First-principles data

Te2S in P31, no. 144 | r2SCAN+rVV10 | volume: 31.6 Å3/atom
CaPt2AlGe in P4/nmm | DFT-r2SCAN | bare conduction-electron plasma energy Ep: 4.74 eV | smallest principal value of unscreened ħω_p: 4.11 eV | position of the lowest plasmon resonance: 14.91 eV | Q_LSP (−ε′/ε″) at 633 nm: 0.85 | opaque-surface solar absorptance α_sol: 35 % | visible light transmission (VLT) through a 10 nm film: 42 %
BaTi2F11 in Ima2 | DFT-r2SCAN | electric field gradient Vzz at Ba: 2.34 ×10²¹ V/m² | η of the EFG at Ba: 0.31 | absolute value of the nuclear quadrupole coupling constant of barium: 13.4 MHz | Ba NQR frequency ν_NQR (highest line): 6.79 MHz
strontium thulium indium bromide (SrTmInBr6) in P-31c, no. 163 | r2SCAN+rVV10 shifted to the HSE06 gap | ordinary refractive index at 589 nm: 1.96 | refractive index along the c axis at 589 nm: 1.94
Sr3Cu4Zn7 in C2/m | DFT-r2SCAN | first-neighbor distance r(Cu–Zn): 2.47 Å | first-neighbor distance r(Sr–Cu): 2.99 Å
Sc6As2PSe3 in C2/m, no. 12 | DFT-r2SCAN | scandium 3d density of states at the Fermi energy per eV per scandium atom: 0.68 | arsenic 4s density of states at the Fermi energy per eV per arsenic atom: 0.004 | arsenic 4p density of states at the Fermi energy per eV per arsenic atom: 0.063 | phosphorus 3p density of states at the Fermi energy per eV per phosphorus atom: 0.040 | selenium 4p density of states at the Fermi energy per eV per selenium atom: 0.067
Ca2LaNi4Ga2 in C2/m | DFT-r2SCAN | electric field gradient Vzz at Ca: -2.02 ×10²¹ V/m² | η of the EFG at Ca: 0.83 | absolute value of the nuclear quadrupole coupling constant of calcium: 2.00 MHz | Ca NQR frequency ν_NQR (highest line): 0.396 MHz | electric field gradient Vzz at La: -13.8 ×10²¹ V/m² | η of the EFG at La: 0.26
cubic Si(111) with a fluorite CaF2(111) overlayer, lattice match 3 | r2SCAN+rVV10 with HSE06 band edges | VBO (film − the substrate): -5.86 eV | CBO (film − the substrate): 2.52 eV; vs measured: the interface of CaF2 with Si: conduction band offset 2.8 eV (in size, (111) face, average value, photoemission)
copper magnesium tin selenide (Cu2MgSnSe4) in P-42m, no. 111 | DFT-r2SCAN | Se c-axis RMS displacement at 298 K: 0.105 Å | rms thermal displacement of Se atoms normal to the c axis at 298 K: 0.109 Å
AuSbTe3 in C2/m, no. 12, nonmagnetic calculation | r2SCAN+rVV10 | volume: 27.8 Å3/atom
Ag2In2SeS3 in C2, no. 5 | r2SCAN+rVV10 | high-frequency edge of the phonon DOS: 342 cm⁻¹ | zone-center wavenumber νLO of the highest longitudinal mode: 342 cm⁻¹ | DOS-weighted average phonon frequency ωav: 161 cm⁻¹ | Debye temperature ΘD based on the mean phonon frequency ⟨ω⟩: 308 K | max. phononic bandgap width: 45 cm⁻¹ | zero-point energy: 29.9 meV per atom
MnTi(SO4)3 in R3c, no. 161 | r2SCAN+U (remark: without LO-TO splitting) | highest-frequency Γ mode without LO–TO splitting: 1331 cm⁻¹
cesium chromium sulfide (CsCr5S8) in C2/m, no. 12 | DFT-r2SCAN | high-frequency edge of the phonon DOS: 379 cm⁻¹ | zone-center wavenumber νLO of the highest longitudinal mode: 375 cm⁻¹ | DOS-weighted average phonon frequency ωav: 237 cm⁻¹ | Debye temperature ΘD based on the mean phonon frequency ⟨ω⟩: 455 K | max. phononic bandgap width: 0 cm⁻¹ | zero-point energy: 44.1 meV per atom
ordered In0.25Al0.75P in P-43m, no. 215, neutral vacancy on the aluminum sublattice (V_Al), in the aluminum-rich limit | DFT-r2SCAN | E_f (unrelaxed): 5.52 eV | change in total magnetic moment: 3 μ_B
sodium palladium phosphide (Na2PdP) in Cmcm, no. 63 | r2SCAN+rVV10 (remark: the magnetic order is undecided) | maximum atomic magnetic moment μ_max: 0.10 μ_B | saturation magnetisation μ_0M_s: 0.05 T | spin polarization ratio at the Fermi energy (absolute value): 20 % | energy of the lowest non-ferromagnetic order relative to the ferromagnetic state: 2 meV per magnetic atom
β-TiCu3 | DFT-r2SCAN | net magnetic moment μ: 0.00 μB per atom
magnesium ruthenium oxide (MgRuO4) in I41/amd, no. 141 | DFT-PBEsol | strong optical absorption onset E_onset at 10 μm⁻¹: 0.647 eV | reflectivity R(λ = 589 nm): 19.19 % | index of refraction at 589 nm: 2.487 | k at 589 nm: 0.388 | index of refraction at 193 nm: 1.658 | k at 193 nm: 1.256
Mn5Rh3 in Cmmm | DFT-r2SCAN | saturation magnetisation μ_0M_s: 0.48 T | spin polarization P at the Fermi energy: 28 %
Ag2BeSnSe4 in I-42m, N on Se's site | r2SCAN+rVV10 with HSE06 band edges | E(0/-1) - E_VBM: 0.05 eV | E_CBM - E(0/-1): 0.67 eV
intermetallic Ta2CrPd9 in P4/mmm, no. 123, neutral vacancy on the palladium sublattice (V_Pd) (site 2 of 4), 24-site supercell | DFT-PBEsol | density of electronic states g(E) within roughly 0.4 eV on either side of the Fermi level: 0.603 states/eV per atom | spin polarization near EF: 41.04 % | net spin magnetisation per cell: 8.333 μ_B | maximum local spin moment: 3.547 μ_B
strontium oxide (Sr4O3) in C2/m, no. 12 | DFT-r2SCAN | E_form: -2.51 eV/atom
Ba2Sr3As4 in P21/c, Sn on As's site, site 4e at 0.0 0.11 0.61, in the growth that favours it most | r2SCAN+rVV10 with HSE06 band edges | energy of defect formation with the Fermi level at the gap centre: 0.36 eV
GdBi3O4Br4 in P4mm, no. 99 | r2SCAN+rVV10 | average atomic basin volume of gadolinium from Bader analysis: 15.7 Å^3 | average atomic basin volume of bismuth from Bader analysis: 18.6 Å^3 | average atomic basin volume of oxygen from Bader analysis: 12.1 Å^3 | average atomic basin volume of bromine from Bader analysis: 32.1 Å^3
orthorhombic GeAsSe(001) covered by γ′-Cu3Al(001) | r2SCAN+rVV10 | minimum interfacial distance: 2.41 Å | interface dipole (ID): 0.26 eV
strontium manganese nitride (Sr3MnN4) in P1, no. 1 | DFT-r2SCAN | D_calc: 4.70 g/cc
CH3CeO7S in P41 | r2SCAN+U shifted to the HSE06 gap | refractive index extrapolated to infinite wavelength: 1.61 | ε∞: 2.59 | index of refraction at 589 nm: 1.62 | Δn(λ → ∞): 0.019 | Δn at 589 nm: 0.020 | reciprocal dispersive power: 78
Li18CaMg2Hf6Zr6N24 in P-3m1, no. 164 | DFT-HSE06 | calculated smallest valence-to-conduction band separation at the same k-point: 2.74 eV | calculated energy gap including spin-orbit interaction: 1.96 eV
cadmium manganese chloride (Cd3Mn5Cl16) in Cm, no. 8 | r2SCAN+U | net magnetic moment μ: 0.21 μB per atom
lithium uranium selenide (Li7USe6) in R3, no. 146 | DFT-r2SCAN | E_hull: 21 meV per atom | E_coh per atom: 3.67 eV/atom | D_calc: 4.21 g/cc | E_form (SOC): -1.416 eV/atom
thallium samarium neptunium sulfide (Tl3Sm3NpS8) in R-3m, no. 166 | r2SCAN+rVV10 | first-neighbor distance r(Np–S): 2.71 Å | first-neighbor distance r(Sm–S): 2.79 Å | first-neighbor distance r(Tl–S): 3.22 Å
magnesium gallium phosphide (MgGaP) in P4/nmm, no. 129 | r2SCAN+rVV10 | calculated Eg: 0.00 eV
intermetallic SrCaNiZn in R3m, no. 160 | r2SCAN+rVV10 | calculated Eg: 0.00 eV